With r2SCAN, we obtain for intermetallic ScPtZn (Cmcm, orthorhombic) a percent a-axis strain at 1% volumetric strain of 0.19, a Δb/b (%) per 1% ΔV/V of 0.50 and a percent c-axis strain at 1% volumetric strain of 0.31.